Calculated properties

monoclinic La3IrPt2 (C2/m); r2SCAN; distance to the convex hull 11 meV atom⁻¹; cohesive energy 6.16 eV atom⁻¹; electronic density of states at the Fermi level N(EF) 0.55 per eV per atom; Sommerfeld parameter γ from the bare DOS at EF 7.80 mJ/(mol K²); mass density 10.58 g/cm³; formation energy E_f calculated with spin–orbit coupling (SOC) -1.073 eV atom⁻¹